Computed values

kesterite copper magnesium tin sulfide was studied in PET-OMat-S (machine-learned potential), where its cell volume V (16 atoms) equals 336.6 Å³ and its volume per atom equals 21.04 Å³.
CsYbS2 in R-3m was studied in PET-OMat-S (machine-learned potential), where its cell volume V (hexagonal axes) equals 340.9 Å³ and its number of atoms in the cell equals 12.